DFT (r2SCAN) gives tetragonal Sc<sub>2</sub>CoIn (P4/mmm) a cell volume of 76.32 Å³ and a number of atoms in the cell of 4.
r2SCAN+rVV10 gives Cs2HgSb4S8 (P-1) a unit cell volume (Z = 2) of 915.0 Å³ and a volume per atom of 30.50 Å³.
DFT (r2SCAN) predicts that orthorhombic Sn<sub>2</sub>Si (C222<sub>1</sub>) has a conventional cell volume of 383.5 Å³ and a number of formula units Z of 4.
PET-OMat-S (machine-learned potential) predicts that rhombohedral CdZn<sub>3</sub>O<sub>4</sub> (R-3m) has a unit cell volume (hexagonal axes) of 264.7 Å³ and a number of atoms in the cell of 24.
DFT-PBEsol predicts that orthorhombic Co<sub>3</sub>Si (Cmcm) has a volume of the conventional unit cell (Z = 4) of 165.3 Å³.
DFT (r2SCAN) predicts that monoclinic CsCrP<sub>2</sub>S<sub>7</sub> (C2) has a volume of the unit cell (22 atoms) of 575.1 Å³ and a volume per atom of 26.14 Å³.
DFT-PBEsol predicts that trigonal TaNb<sub>2</sub>C<sub>3</sub> (P-3m1) has a cell volume (6 atoms) of 65.95 Å³.
DFT-PBE predicts that InGaTe2 (I4/mcm) has a cell volume V of 494.7 Å³, a number of formula units Z of 4 and a volume per atom of 30.92 Å³.
OFR2 gives tetragonal Sr<sub>2</sub>Ca (I4/mmm) a cell volume V (Z = 2) of 297.7 Å³.
DFT (r2SCAN) gives tetragonal Fe<sub>3</sub>B<sub>2</sub> (P4/mbm) a unit cell volume of 88.20 Å³ and a number of atoms in the cell of 10.
DFT (r2SCAN) predicts that monoclinic MgTi<sub>6</sub>S<sub>12</sub> (C2/m) has a cell volume V (38 atoms) of 743.7 Å³.
DFT (r2SCAN) predicts that cubic PdSn<sub>2</sub> (Pa-3) has a unit-cell volume of 281.2 Å³ and a number of atoms in the cell of 12.
r2SCAN+rVV10 predicts that Co2Au2Se5 (P2/m) has a conventional cell volume of 379.8 Å³ and a number of formula units Z of 2.
hybrid DFT (HSE06) gives monoclinic Ba<sub>2</sub>Ag<sub>2</sub>Bi<sub>2</sub>Se<sub>5</sub>S (Pm) a conventional cell volume of 345.1 Å³, a number of atoms in the cell of 12 and a volume per atom of 28.76 Å³.
revPBE+D3 gives trigonal CsO12Se2Ta3 (P-3m1, No. 164) a unit cell volume of 289.6 Å³, a number of atoms in the cell of 18 and a volume per atom of 16.09 Å³.
AM05 predicts that NbMoB2 (Amm2) has a unit-cell volume of 85.00 Å³ and a number of formula units Z of 2.
HSE06+D3 predicts that orthorhombic BaNiF<sub>4</sub> (Cmc2<sub>1</sub>) has a volume of the unit cell (Z = 4) of 346.1 Å³.
DFT (LDA) gives hexagonal GeSe (P6<sub>3</sub>mc) a conventional cell volume of 105.4 Å³ and a number of atoms in the cell of 4.
AM05 predicts that InAuSb2 (C2/m) has a unit cell volume (Z = 2) of 195.7 Å³.
DFT (r2SCAN) predicts that tetragonal ThIr<sub>2</sub>Si<sub>2</sub> (P4/nmm) has a cell volume V of 173.3 Å³ and a number of formula units Z of 2.
HSEsol gives monoclinic YNi (P2<sub>1</sub>/m) (remark: doubtful: it relaxed to a cell whose proportions differ from the given one's by over 8%) a unit-cell volume (4 atoms) of 77.26 Å³.
PET-OMat-S (machine-learned potential) gives orthorhombic HgCd<sub>3</sub>Te<sub>4</sub> (Amm2) a unit cell volume (16 atoms) of 584.5 Å³ and a volume per atom of 36.53 Å³.
optB88-vdW predicts that rhombohedral Al<sub>2</sub>PAs (R-3m) has a unit cell volume (hexagonal axes) of 559.9 Å³, a number of formula units Z of 6 and a volume per atom of 23.33 Å³.
DFT (r2SCAN) gives monoclinic HfZrTiRuN<sub>4</sub> (P2/m) a unit cell volume of 86.08 Å³ and a number of atoms in the cell of 8.